DFT results

Crystal & Symmetry & Method & out-of-plane hole effective mass (⊥ ab) [m0] & Hole effective mass along b [m0] & a-axis hole effective mass [m0] \\
\hline
monoclinic Sr$_2$CaUS$_6$ & P2$_1$/c, #14 & r2SCAN+rVV10 & 1.4 & 7.0 & 7.5 \\